Within r2SCAN shifted to the HSE06 gap, orthorhombic CaScPu₂O₈ (Pmmn) is found to have a calculated onset energy in excess of the band gap Eg of 0.05 eV, a threshold energy for direct absorption of 10 per micrometer of 2.78 eV, a coefficient of direct absorption for 589 nm light of 0.00 per μm and an ideal PCE at 0.5 μm absorber thickness (direct transitions only) of 8.9 %.
rhombohedral GeAs₂Se₄ (R-3m) was studied in r2SCAN+rVV10 shifted to the HSE06 gap, where its calculated onset energy in excess of the band gap Eg equals 0.09 eV, its threshold energy for direct absorption of 10 per micrometer equals 1.12 eV, its coefficient of direct absorption for 589 nm light equals 84 per μm and its ideal PCE at 0.5 μm absorber thickness (direct transitions only) equals 26.0 %.
Sm4N2S3 (C2/m) was studied in r2SCAN shifted to the HSE06 gap (remark: 4f levels left out), where its calculated onset energy in excess of the band gap Eg equals 0.92 eV, its threshold energy for direct absorption of 10 per micrometer equals 3.47 eV, its coefficient of direct absorption for 589 nm light equals 0.00 per μm and its ideal PCE at 0.5 μm absorber thickness (direct transitions only) equals 6.7 %.
Within r2SCAN shifted to the HSE06 gap, triclinic Ag₇AlF₁₂ (P-1) is found to have a calculated onset energy in excess of the band gap Eg of 0.00 eV, a threshold energy for direct absorption of 10 per micrometer of 1.21 eV, a coefficient of direct absorption for 589 nm light of 23 per μm and an ideal PCE at 0.5 μm absorber thickness (direct transitions only) of 33.3 %.
triclinic SnBSe₃ (P1) was studied in r2SCAN+rVV10 shifted to the HSE06 gap, where its calculated onset energy in excess of the band gap Eg equals 0.41 eV, its threshold energy for direct absorption of 10 per micrometer equals 1.83 eV and its ideal PCE at 0.5 μm absorber thickness (direct transitions only) equals 20.3 %.
orthorhombic CsCuNpSe₃ (Cmcm) was studied in r2SCAN+rVV10 shifted to the HSE06 gap, where its calculated onset energy in excess of the band gap Eg equals 0.33 eV, its threshold energy for direct absorption of 10 per micrometer equals 2.32 eV, its coefficient of direct absorption for 589 nm light equals 0.61 per μm and its ideal PCE at 0.5 μm absorber thickness (direct transitions only) equals 16.7 %.
Within r2SCAN shifted to the HSE06 gap, Na4RhPu3S8 (R-3m) is found to have a calculated onset energy in excess of the band gap Eg of 0.23 eV, a threshold energy for direct absorption of 10 per micrometer of 1.75 eV, a coefficient of direct absorption for 589 nm light of 27 per μm and an ideal PCE at 0.5 μm absorber thickness (direct transitions only) of 26.1 %.
Within r2SCAN+rVV10 shifted to the HSE06 gap, monoclinic Li₃Pb₂PaSe₆ (C2/m) is found to have a calculated onset energy in excess of the band gap Eg of 0.57 eV, a threshold energy for direct absorption of 10 per micrometer of 2.95 eV, a coefficient of direct absorption for 589 nm light of 0.00 per μm and an ideal PCE at 0.5 μm absorber thickness (direct transitions only) of 10.0 %.
Within r2SCAN shifted to the HSE06 gap, orthorhombic MgOsO₄ (Cmmm) is found to have a calculated onset energy in excess of the band gap Eg of 0.00 eV, a threshold energy for direct absorption of 10 per micrometer of 1.82 eV, a coefficient of direct absorption for 589 nm light of 9.8 per μm and an ideal PCE at 0.5 μm absorber thickness (direct transitions only) of 28.1 %.
triclinic AgMgBr₄ (P-1) was studied in r2SCAN+rVV10 shifted to the HSE06 gap, where its calculated onset energy in excess of the band gap Eg equals 0.15 eV, its threshold energy for direct absorption of 10 per micrometer equals 1.22 eV, its coefficient of direct absorption for 589 nm light equals 10 per μm and its ideal PCE at 0.5 μm absorber thickness (direct transitions only) equals 27.6 %.
Within r2SCAN+rVV10 shifted to the HSE06 gap, monoclinic RbUS₄ (C2/c) is found to have a calculated onset energy in excess of the band gap Eg of 0.08 eV, a threshold energy for direct absorption of 10 per micrometer of 2.20 eV, a coefficient of direct absorption for 589 nm light of 4.7 per μm and an ideal PCE at 0.5 μm absorber thickness (direct transitions only) of 24.8 %.
triclinic Sr₂AcReO₆ (P-1) was studied in r2SCAN shifted to the HSE06 gap, where its calculated onset energy in excess of the band gap Eg equals 0.24 eV, its threshold energy for direct absorption of 10 per micrometer equals 1.56 eV, its coefficient of direct absorption for 589 nm light equals 0.36 per μm and its ideal PCE at 0.5 μm absorber thickness (direct transitions only) equals 22.2 %.
Within r2SCAN shifted to the HSE06 gap, BaCu2GeSeS3 (P1) is found to have a calculated onset energy in excess of the band gap Eg of 0.89 eV, a threshold energy for direct absorption of 10 per micrometer of 3.11 eV, a coefficient of direct absorption for 589 nm light of 0.59 per μm and an ideal PCE at 0.5 μm absorber thickness (direct transitions only) of 15.6 %.
tetragonal Cs₂PbCl₄ (I4/mmm) was studied in r2SCAN shifted to the HSE06 gap+SOC, where its calculated onset energy in excess of the band gap Eg equals 0.00 eV, its threshold energy for direct absorption of 10 per micrometer equals 3.80 eV, its coefficient of direct absorption for 589 nm light equals 0.00 per μm and its ideal PCE at 0.5 μm absorber thickness (direct transitions only) equals 15.0 %.
Within r2SCAN+rVV10 shifted to the HSE06 gap, trigonal InGeS₃ (P-31m) is found to have a calculated onset energy in excess of the band gap Eg of 0.99 eV, a threshold energy for direct absorption of 10 per micrometer of 3.13 eV, a coefficient of direct absorption for 589 nm light of 0.00 per μm and an ideal PCE at 0.5 μm absorber thickness (direct transitions only) of 3.9 %.
Within r2SCAN shifted to the HSE06 gap, hexagonal AuCr₂HS₄ (P-6m2) is found to have a calculated onset energy in excess of the band gap Eg of 0.73 eV, a threshold energy for direct absorption of 10 per micrometer of 3.06 eV, a coefficient of direct absorption for 589 nm light of 0.00 per μm and an ideal PCE at 0.5 μm absorber thickness (direct transitions only) of 3.6 %.
Li2RhF6 (P42/mnm) was studied in r2SCAN shifted to the HSE06 gap, where its calculated onset energy in excess of the band gap Eg equals 0.10 eV, its threshold energy for direct absorption of 10 per micrometer equals 2.61 eV, its coefficient of direct absorption for 589 nm light equals 0.00 per μm and its ideal PCE at 0.5 μm absorber thickness (direct transitions only) equals 10.7 %.
CdTe (P6422) was studied in r2SCAN+rVV10 shifted to the HSE06 gap, where its calculated onset energy in excess of the band gap Eg equals 0.36 eV, its threshold energy for direct absorption of 10 per micrometer equals 2.76 eV, its coefficient of direct absorption for 589 nm light equals 5.1 per μm and its ideal PCE at 0.5 μm absorber thickness (direct transitions only) equals 21.7 %.
orthorhombic Sr₂MgUS₅ (Cmc2₁) was studied in r2SCAN shifted to the HSE06 gap, where its calculated onset energy in excess of the band gap Eg equals 0.12 eV, its threshold energy for direct absorption of 10 per micrometer equals 2.96 eV, its coefficient of direct absorption for 589 nm light equals 0.00 per μm and its ideal PCE at 0.5 μm absorber thickness (direct transitions only) equals 12.8 %.
Within r2SCAN+rVV10 shifted to the HSE06 gap, LiBaNpSe3 (Cmcm) is found to have a calculated onset energy in excess of the band gap Eg of 0.43 eV, a threshold energy for direct absorption of 10 per micrometer of 2.54 eV, a coefficient of direct absorption for 589 nm light of 3.2 per μm and an ideal PCE at 0.5 μm absorber thickness (direct transitions only) of 22.9 %.
Within r2SCAN+rVV10 shifted to the HSE06 gap, monoclinic AgHgI (Pm) is found to have a calculated onset energy in excess of the band gap Eg of 0.12 eV, a threshold energy for direct absorption of 10 per micrometer of 1.83 eV, a coefficient of direct absorption for 589 nm light of 18 per μm and an ideal PCE at 0.5 μm absorber thickness (direct transitions only) of 27.1 %.
orthorhombic Ag₂Cr₃NbS₈ (P222₁) was studied in r2SCAN shifted to the HSE06 gap, where its calculated onset energy in excess of the band gap Eg equals 0.09 eV, its threshold energy for direct absorption of 10 per micrometer equals 1.29 eV, its coefficient of direct absorption for 589 nm light equals 24 per μm and its ideal PCE at 0.5 μm absorber thickness (direct transitions only) equals 21.5 %.
orthorhombic Sr₂LaNbN₄ (Pmn2₁) was studied in r2SCAN shifted to the HSE06 gap, where its calculated onset energy in excess of the band gap Eg equals 0.42 eV, its threshold energy for direct absorption of 10 per micrometer equals 3.50 eV, its coefficient of direct absorption for 589 nm light equals 0.00 per μm and its ideal PCE at 0.5 μm absorber thickness (direct transitions only) equals 3.4 %.
Within r2SCAN shifted to the HSE06 gap, orthorhombic CuScOS (P222₁) is found to have a calculated onset energy in excess of the band gap Eg of 0.31 eV, a threshold energy for direct absorption of 10 per micrometer of 3.37 eV, a coefficient of direct absorption for 589 nm light of 0.00 per μm and an ideal PCE at 0.5 μm absorber thickness (direct transitions only) of 5.6 %.